Simulation summary

Hf4AgN2 (Cmcm)
functional: r²SCAN
d_NN(Hf–N): 2.23 angstrom
d_NN(Hf–Ag): 2.74 angstrom

Ag5Al2 (P-1)
functional: r²SCAN
d_NN(Ag–Al): 2.74 angstrom

C16H16Np (P21/c)
functional: r²SCAN+rVV10
d_NN(C–H): 1.08 angstrom
d_NN(Np–C): 2.63 angstrom

NpSi3 (Pm-3m)
functional: r²SCAN
d_NN(Np–Si): 2.84 angstrom

Ti5Zn2Sn (I4/mmm)
functional: r²SCAN
d_NN(Ti–Zn): 2.77 angstrom
d_NN(Ti–Sn): 2.86 angstrom

ZrWMo14 (Cmmm)
functional: r²SCAN
d_NN(Mo–Mo): 2.69 angstrom
d_NN(W–Mo): 2.75 angstrom
d_NN(Zr–Mo): 2.75 angstrom

LaAl (Cmcm)
functional: r²SCAN
d_NN(Al–Al): 2.75 angstrom
d_NN(La–Al): 3.25 angstrom

Ba4PbSbO8 (Cmmm)
functional: r²SCAN
d_NN(Sb–O): 1.99 angstrom
d_NN(Pb–O): 2.27 angstrom
d_NN(Ba–O): 2.49 angstrom

PdGaAl (F-43m)
functional: r²SCAN
d_NN(Pd–Al): 2.56 angstrom
d_NN(Pd–Ga): 2.56 angstrom

Li3Al(BO3)2 (P-1)
functional: r²SCAN
d_NN(B–O): 1.34 angstrom
d_NN(Al–O): 1.73 angstrom
d_NN(Li–O): 1.87 angstrom

BaNiZn (Pnma)
functional: r²SCAN
d_NN(Ni–Zn): 2.37 angstrom
d_NN(Ba–Ni): 2.91 angstrom

TiVS2 (Pmma)
functional: r²SCAN
d_NN(V–S): 2.50 angstrom
d_NN(Ti–S): 2.52 angstrom

NaThO(AsO4) (C2/c)
functional: r²SCAN
d_NN(As–O): 1.69 angstrom
d_NN(Th–O): 2.19 angstrom
d_NN(Na–O): 2.25 angstrom

RbCdInBr6 (P312)
functional: r²SCAN+rVV10
d_NN(In–Br): 2.69 angstrom
d_NN(Cd–Br): 2.77 angstrom
d_NN(Rb–Br): 3.37 angstrom

Al2Se2ICl (Cm)
functional: r²SCAN+rVV10
d_NN(Al–Cl): 2.10 angstrom
d_NN(Al–Se): 2.44 angstrom
d_NN(Al–I): 2.47 angstrom

Rb2Ti4H3F21 (P-1)
functional: r²SCAN
d_NN(H–F): 0.94 angstrom
d_NN(Ti–F): 1.77 angstrom
d_NN(Rb–F): 2.86 angstrom

La3ScSe4 (Cmmm)
functional: r²SCAN+rVV10
d_NN(Sc–Se): 2.81 angstrom
d_NN(La–Se): 2.97 angstrom

Ca2MnSe3 (Cmcm)
functional: r²SCAN+rVV10
d_NN(Mn–Se): 2.48 angstrom
d_NN(Ca–Se): 2.92 angstrom

BaNbS3 (Pm-3m)
functional: r²SCAN
d_NN(Nb–S): 2.44 angstrom
d_NN(Ba–S): 3.45 angstrom

Ba2Pd2Sn (Fdd2)
functional: r²SCAN
d_NN(Pd–Sn): 2.73 angstrom
d_NN(Ba–Pd): 3.35 angstrom

RhPt (P4/mmm)
functional: r²SCAN
d_NN(Rh–Pt): 2.74 angstrom

Ba2MgAl3Ge4 (P-4m2)
functional: r²SCAN
d_NN(Al–Ge): 2.61 angstrom
d_NN(Mg–Ge): 2.75 angstrom
d_NN(Ba–Ge): 3.42 angstrom

SrFeCmO4 (I4mm)
functional: r²SCAN+U
d_NN(Fe–O): 1.93 angstrom
d_NN(Cm–O): 2.32 angstrom
d_NN(Sr–O): 2.36 angstrom

La4S7 (I-42m)
functional: r²SCAN
d_NN(S–S): 2.88 angstrom
d_NN(La–S): 2.95 angstrom

FrUCl6 (R-3m)
functional: r²SCAN+U
d_NN(U–Cl): 2.53 angstrom
d_NN(Fr–Cl): 3.79 angstrom

Ba(PF6)Cl (R3m)
functional: r²SCAN
d_NN(P–F): 1.61 angstrom
d_NN(Ba–F): 2.73 angstrom
d_NN(Ba–Cl): 3.10 angstrom

pentacopper silicide (P-62m)
functional: r²SCAN
d_NN(Cu–Cu): 2.49 angstrom
d_NN(Cu–Si): 2.51 angstrom

Ti3Ta2Nb3 (Immm)
functional: r²SCAN
d_NN(Ta–Nb): 2.80 angstrom
d_NN(Ti–Nb): 2.82 angstrom

Ta6MnFe (I4/mmm)
functional: r²SCAN
d_NN(Ta–Fe): 2.68 angstrom
d_NN(Ta–Mn): 2.68 angstrom
d_NN(Ta–Ta): 2.85 angstrom

BaAu2Si (I-42d)
functional: r²SCAN
d_NN(Au–Si): 2.43 angstrom
d_NN(Ba–Au): 3.38 angstrom

Sc6Pd2Si (P-62m)
functional: r²SCAN
d_NN(Sc–Pd): 2.72 angstrom
d_NN(Sc–Si): 2.77 angstrom

Ho(OH)S (P21/m)
functional: r²SCAN
d_NN(O–H): 0.97 angstrom
d_NN(Ho–O): 2.32 angstrom
d_NN(H–S): 2.70 angstrom